First-principles data

## O′3-type Na3Co2SbO6
r2SCAN+U results
rms atomic displacement of sodium per Cartesian direction at 0 K: 0.060 Å
rms atomic displacement of cobalt per Cartesian direction at 0 K: 0.040 Å
rms atomic displacement of antimony per Cartesian direction at 0 K: 0.029 Å
rms atomic displacement of oxygen per Cartesian direction at 0 K: 0.054 Å

## Fe12CoGe3 [Pm-3m, no. 221]
r²SCAN results
rms atomic displacement of iron per Cartesian direction at 0 K: 0.042 Å
rms atomic displacement of cobalt per Cartesian direction at 0 K: 0.042 Å
rms atomic displacement of germanium per Cartesian direction at 0 K: 0.043 Å

## Y3Al3Cr2O12 [Ia-3d, no. 230]
r2SCAN+U results
rms atomic displacement of yttrium per Cartesian direction at 0 K: 0.034 Å
rms atomic displacement of aluminum per Cartesian direction at 0 K: 0.041 Å
rms atomic displacement of chromium per Cartesian direction at 0 K: 0.035 Å
rms atomic displacement of oxygen per Cartesian direction at 0 K: 0.052 Å

## ZnCoO3 [C2/c, no. 15]
r2SCAN+U results
rms atomic displacement of zinc per Cartesian direction at 0 K: 0.042 Å
rms atomic displacement of cobalt per Cartesian direction at 0 K: 0.034 Å
rms atomic displacement of oxygen per Cartesian direction at 0 K: 0.053 Å

## ScZrMoO6 [P42nm]
r2SCAN+U results
rms atomic displacement of scandium per Cartesian direction at 0 K: 0.042 Å
rms atomic displacement of zirconium per Cartesian direction at 0 K: 0.036 Å
rms atomic displacement of molybdenum per Cartesian direction at 0 K: 0.032 Å
rms atomic displacement of oxygen per Cartesian direction at 0 K: 0.056 Å

## MgZnS2 [Pmc21]
r²SCAN results
rms atomic displacement of magnesium per Cartesian direction at 0 K: 0.059 Å
rms atomic displacement of zinc per Cartesian direction at 0 K: 0.048 Å
rms atomic displacement of sulfur per Cartesian direction at 0 K: 0.052 Å

## MnAl2TeO8 [Cmmm, no. 65]
r2SCAN+U results
rms atomic displacement of manganese per Cartesian direction at 0 K: 0.033 Å
rms atomic displacement of aluminum per Cartesian direction at 0 K: 0.043 Å
rms atomic displacement of tellurium per Cartesian direction at 0 K: 0.026 Å
rms atomic displacement of oxygen per Cartesian direction at 0 K: 0.050 Å

## YNi5 [P6/mmm]
r²SCAN results
rms atomic displacement of yttrium per Cartesian direction at 0 K: 0.040 Å
rms atomic displacement of nickel per Cartesian direction at 0 K: 0.041 Å

## Cs2B12Cl12 [R-3]
r²SCAN results
rms atomic displacement of cesium per Cartesian direction at 0 K: 0.058 Å
rms atomic displacement of boron per Cartesian direction at 0 K: 0.060 Å
rms atomic displacement of chlorine per Cartesian direction at 0 K: 0.068 Å

## Ba3(AsO4)2 [R-3m, no. 166]
r²SCAN results
rms atomic displacement of barium per Cartesian direction at 0 K: 0.039 Å
rms atomic displacement of arsenic per Cartesian direction at 0 K: 0.036 Å
rms atomic displacement of oxygen per Cartesian direction at 0 K: 0.066 Å

## ZrSeS [P3m1, no. 156]
r2SCAN+rVV10 results
rms atomic displacement of zirconium per Cartesian direction at 0 K: 0.041 Å
rms atomic displacement of selenium per Cartesian direction at 0 K: 0.042 Å
rms atomic displacement of sulfur per Cartesian direction at 0 K: 0.050 Å

## GeSiO4 [I-4]
r²SCAN results
rms atomic displacement of germanium per Cartesian direction at 0 K: 0.039 Å
rms atomic displacement of silicon per Cartesian direction at 0 K: 0.044 Å
rms atomic displacement of oxygen per Cartesian direction at 0 K: 0.061 Å

## MgZrNi2Sb2 [I-42d, no. 122]
r²SCAN results
rms atomic displacement of magnesium per Cartesian direction at 0 K: 0.057 Å
rms atomic displacement of zirconium per Cartesian direction at 0 K: 0.034 Å
rms atomic displacement of nickel per Cartesian direction at 0 K: 0.041 Å
rms atomic displacement of antimony per Cartesian direction at 0 K: 0.033 Å

## Sc3GaN [Pm-3m, no. 221]
r²SCAN results
rms atomic displacement of scandium per Cartesian direction at 0 K: 0.044 Å
rms atomic displacement of gallium per Cartesian direction at 0 K: 0.043 Å
rms atomic displacement of nitrogen per Cartesian direction at 0 K: 0.051 Å

## Zn4BeS5 [I-4m2, no. 119]
r²SCAN results
rms atomic displacement of zinc per Cartesian direction at 0 K: 0.046 Å
rms atomic displacement of beryllium per Cartesian direction at 0 K: 0.070 Å
rms atomic displacement of sulfur per Cartesian direction at 0 K: 0.048 Å

## Ca2InSbO6 [P21/c, no. 14]
r²SCAN results
rms atomic displacement of calcium per Cartesian direction at 0 K: 0.048 Å
rms atomic displacement of indium per Cartesian direction at 0 K: 0.032 Å
rms atomic displacement of antimony per Cartesian direction at 0 K: 0.028 Å
rms atomic displacement of oxygen per Cartesian direction at 0 K: 0.057 Å

## CaInBr3 [Cmcm, no. 63]
r2SCAN+rVV10 results
rms atomic displacement of calcium per Cartesian direction at 0 K: 0.056 Å
rms atomic displacement of indium per Cartesian direction at 0 K: 0.063 Å
rms atomic displacement of bromine per Cartesian direction at 0 K: 0.056 Å

## Nd3FeGaS7 [P63]
r²SCAN results
rms atomic displacement of neodymium per Cartesian direction at 0 K: 0.038 Å
rms atomic displacement of iron per Cartesian direction at 0 K: 0.052 Å
rms atomic displacement of gallium per Cartesian direction at 0 K: 0.043 Å
rms atomic displacement of sulfur per Cartesian direction at 0 K: 0.052 Å

## Ca2Mg(CO3)3 [P31c, no. 159]
r²SCAN results
rms atomic displacement of calcium per Cartesian direction at 0 K: 0.050 Å
rms atomic displacement of magnesium per Cartesian direction at 0 K: 0.052 Å
rms atomic displacement of carbon per Cartesian direction at 0 K: 0.052 Å
rms atomic displacement of oxygen per Cartesian direction at 0 K: 0.063 Å

## Pb2Cu(OH)4Cl2 [P4mm]
r2SCAN+rVV10 results
rms atomic displacement of lead per Cartesian direction at 0 K: 0.037 Å
rms atomic displacement of copper per Cartesian direction at 0 K: 0.045 Å
rms atomic displacement of oxygen per Cartesian direction at 0 K: 0.063 Å
rms atomic displacement of hydrogen per Cartesian direction at 0 K: 0.141 Å
rms atomic displacement of chlorine per Cartesian direction at 0 K: 0.065 Å

## BiCuZrS4 [Imma, no. 74]
r²SCAN results
rms atomic displacement of bismuth per Cartesian direction at 0 K: 0.036 Å
rms atomic displacement of copper per Cartesian direction at 0 K: 0.054 Å
rms atomic displacement of zirconium per Cartesian direction at 0 K: 0.041 Å
rms atomic displacement of sulfur per Cartesian direction at 0 K: 0.051 Å

## CuPt-ordered In2AsP [R3m, no. 160]
r2SCAN+rVV10 results
rms atomic displacement of indium per Cartesian direction at 0 K: 0.041 Å
rms atomic displacement of arsenic per Cartesian direction at 0 K: 0.042 Å
rms atomic displacement of phosphorus per Cartesian direction at 0 K: 0.050 Å

## TaRuAs [F-43m, no. 216]
r²SCAN results
rms atomic displacement of tantalum per Cartesian direction at 0 K: 0.027 Å
rms atomic displacement of ruthenium per Cartesian direction at 0 K: 0.031 Å
rms atomic displacement of arsenic per Cartesian direction at 0 K: 0.036 Å

## NiInCr4S8 [F-43m, no. 216]
r²SCAN results
rms atomic displacement of nickel per Cartesian direction at 0 K: 0.047 Å
rms atomic displacement of indium per Cartesian direction at 0 K: 0.037 Å
rms atomic displacement of chromium per Cartesian direction at 0 K: 0.042 Å
rms atomic displacement of sulfur per Cartesian direction at 0 K: 0.047 Å

## Na6MnO4 [P63mc, no. 186]
r2SCAN+U results
rms atomic displacement of sodium per Cartesian direction at 0 K: 0.067 Å
rms atomic displacement of manganese per Cartesian direction at 0 K: 0.044 Å
rms atomic displacement of oxygen per Cartesian direction at 0 K: 0.066 Å

## LiNdTi2O6 [Pmc21]
r²SCAN results
rms atomic displacement of lithium per Cartesian direction at 0 K: 0.092 Å
rms atomic displacement of neodymium per Cartesian direction at 0 K: 0.031 Å
rms atomic displacement of titanium per Cartesian direction at 0 K: 0.038 Å
rms atomic displacement of oxygen per Cartesian direction at 0 K: 0.055 Å

## HgCd(SCN)4 [I-4, no. 82]
r²SCAN results
rms atomic displacement of mercury per Cartesian direction at 0 K: 0.048 Å
rms atomic displacement of cadmium per Cartesian direction at 0 K: 0.054 Å
rms atomic displacement of carbon per Cartesian direction at 0 K: 0.075 Å
rms atomic displacement of nitrogen per Cartesian direction at 0 K: 0.091 Å
rms atomic displacement of sulfur per Cartesian direction at 0 K: 0.069 Å

## LaY3O6 [C2, no. 5]
r²SCAN results
rms atomic displacement of lanthanum per Cartesian direction at 0 K: 0.032 Å
rms atomic displacement of yttrium per Cartesian direction at 0 K: 0.035 Å
rms atomic displacement of oxygen per Cartesian direction at 0 K: 0.056 Å

## KHoMo2O8 [Pbcn]
r²SCAN results
rms atomic displacement of potassium per Cartesian direction at 0 K: 0.065 Å
rms atomic displacement of holmium per Cartesian direction at 0 K: 0.033 Å
rms atomic displacement of molybdenum per Cartesian direction at 0 K: 0.037 Å
rms atomic displacement of oxygen per Cartesian direction at 0 K: 0.062 Å

## Ag6MgF12 [R-3, no. 148]
r²SCAN results
rms atomic displacement of silver per Cartesian direction at 0 K: 0.044 Å
rms atomic displacement of magnesium per Cartesian direction at 0 K: 0.052 Å
rms atomic displacement of fluorine per Cartesian direction at 0 K: 0.072 Å

## rocksalt PbPo
r2SCAN+rVV10 results
rms atomic displacement of lead per Cartesian direction at 0 K: 0.044 Å
rms atomic displacement of polonium per Cartesian direction at 0 K: 0.038 Å

## CdI2-type HfS2
r2SCAN+rVV10 results
rms atomic displacement of hafnium per Cartesian direction at 0 K: 0.034 Å
rms atomic displacement of sulfur per Cartesian direction at 0 K: 0.048 Å